Simulation summary

| crystal | space group | method | result |
|---|---|---|---|
| RbNaCdTe2 | Cccm, no. 66 | HSEsol | theoretical direct band gap 2.22 eV; mass per unit volume 4.51 g cm⁻³; formation energy ΔEcp relative to the most competing phases 0 meV per atom |
| NaInSi2O6 | C2/c | HSE | theoretical direct band gap 5.81 eV |
| ordered Mg0.25Zn0.75Se | I-42m, no. 121 | HSE | theoretical direct band gap 2.62 eV; mass per unit volume 4.65 g cm⁻³; formation energy ΔEcp relative to the most competing phases 10 meV per atom |
| NaCr3O8 | C2/m, no. 12 | r2SCAN+U | theoretical direct band gap 1.98 eV |